Crystal & Space group & Functional & Magnetic moment [μB/formula unit] \\
\hline
Mn-Pd compound MnPd₈ & I4/mmm & DFT-LDA & 5.08 \\